formula, space group, system, theory, remark, result
monoclinic NbS4 (niobium sulfide), "C2/c, no. 15", -, r2SCAN+rVV10, -, gap slope with pressure -167 meV/GPa; calculated gap slope with log volume 2.94 eV; calculated least direct gap slope with log volume 2.85 eV; hydrostatic bulk modulus 17.7 GPa
monoclinic intermetallic Sr2Au6InAl, "C2/m, no. 12", -, DFT (r2SCAN), -, volume 24.1 Å³/atom
monoclinic OsMnSb2O6, "P21/c, no. 14", -, hybrid DFT (HSE06), -, sizes of the largest moments within atomic spheres (Mn) 4.24 μB; sizes of the largest moments within atomic spheres (Os) 0.97 μB
Pd2CuAg, P4/mmm, -, r2SCAN+rVV10, -, volume 14.4 Å³/atom
beta-Ga2O3, -, pair made of a substitutional Be impurity at the Ga site and a substitutional Ti impurity at the Ga site, hybrid DFT (HSE06), the host may rearrange around Be_Ga–Ti_Ga(+2), net spin moment (charge +2) 2 μB
V2Ir3Pt, Cmmm, -, DFT (r2SCAN), -, magnetisation 0.20 T; spin polarisation at Fermi level 41 %
orthorhombic ZnSiN2, "Pna21, no. 33", antisite Zn on the Si sublattice, r2SCAN with HSE06 band edges, further charges may be stable, zero phonon line (electron capture at charge -1) 2.83 eV; relaxation energy (electron capture at charge -1) 0.36 eV; mean phonon energy (electron capture at charge -1) 80 meV; lower bound on the Huang Rhys factor (electron capture at charge -1) 4.5; classical barrier to nonradiative capture (electron capture at charge -1) 4.31 eV; emission peak if radiative (electron capture at charge -1) 2.48 eV
Mo3AuN, Pm-3m, -, DFT (r2SCAN), -, absorption of a small sphere in water (400 to 700 nm) 12 μm²/μm³; absorption of a small sphere in water (700 to 1350 nm) 3.7 μm²/μm³
monoclinic MnP4O11, "P21/c, no. 14", -, r2SCAN+U, -, "electrons per atom (filled shells, Mn 3d) 5.1; band centre from the valence band top (filled shells, Mn 3d) -1.34 eV; electrons per atom (filled shells, P 3p) 1.1; band centre from the valence band top (filled shells, P 3p) -7.05 eV; electrons per atom (filled shells, O 2p) 4.8; band centre from the valence band top (filled shells, O 2p) -4.47 eV"
triclinic In4Sn3O12 (indium tin oxide), "P-1, no. 2", -, DFT (r2SCAN), -, elastic constant (C45) -15.3 GPa; elastic constant (C46) -7.4 GPa; elastic constant (C56) -2.6 GPa
MgCd3Te4, P-43m, holes, r2SCAN+SOC, -, highest power factor over relaxation time (300 K) 6.5 ×10¹⁰ W/(m K² s); highest power factor over relaxation time (600 K) 19 ×10¹⁰ W/(m K² s); highest power factor over relaxation time (900 K) 36 ×10¹⁰ W/(m K² s)
tetragonal Mn3Co4Ge (manganese cobalt germanide), "I4/mmm, no. 139", "u: 5.0, j: 0.61, double counting: fixed, bands: r2scan, kelvin: 480", "r2SCAN+DMFT at 480 K with U = 5 eV, J = 0.61 eV and a fixed double counting", -, "magnetic ions' share of the states at the poorer edge of the gap by DMFT, taken as 0 if there is no gap or a wide band sets it 0.00 %"
monoclinic SrV2MoO8 (strontium vanadium molybdenum oxide), "C2/m, no. 12", -, MACE-MPA-0 (machine-learned potential), without LO-TO splitting, highest zone-center phonon 943 cm-1
monoclinic Hg2CN2Cl2, "P21/c, no. 14", -, r2SCAN shifted to the HSE06 gap, -, onset of direct absorption at 1 per μm 3.65 eV; calculated onset above band gap 0.57 eV; onset of direct absorption at 10 per μm 4.37 eV; direct absorption at 589 nm 0.00 per μm; efficiency of an ideal solar cell 0.5 μm thick by direct absorption 0.8 %
AgIn5S8, F-43m, "S on In's site, site 16e at 0.63 0.63 0.63", r2SCAN with HSE06 band edges, further charges may be stable, transition level above valence band (+1/0) 0.94 eV; transition level below conduction band (+1/0) 0.01 eV
monoclinic KSc3O5 (potassium scandium oxide), "C2/m, no. 12", (100) surface plane, r2SCAN+rVV10, -, surface energy 0.89 J/m2